C10H14N2O8P2Zn2 (P2_1/c) | r2SCAN+rVV10 | me*: 9.10 m_0